DFT results

formula & space group & case & method & result \\
\hline
La3Sn7 & Cmmm & 119Sn Mössbauer spectrum & DFT-r2SCAN & mean isomer shift δ with respect to CaSnO3 or SnO2 2.35 mm/s \\
hexagonal Sc3NiAu2Zn3 & P-62m & - & DFT-r2SCAN & ε_2^inter(0.5 eV) 85; ε_2^inter(0.75 eV) 48; ε_2^inter(1 eV) 34; ε_2^inter(1.25 eV) 21; ε_2^inter(1.5 eV) 16; ε_2^inter(2 eV) 18 \\
monoclinic CsFeF3 & C2/c & - & r²SCAN+U & elastic stiffness C11 91.0 GPa; elastic stiffness C12 45.4 GPa; elastic stiffness C13 41.0 GPa; elastic stiffness C22 79.4 GPa; elastic stiffness C23 39.6 GPa; elastic stiffness C33 91.8 GPa \\
tetragonal Nb5VSb2 & P-4m2 & - & DFT-r2SCAN & net magnetization 0.00 μB/atom \\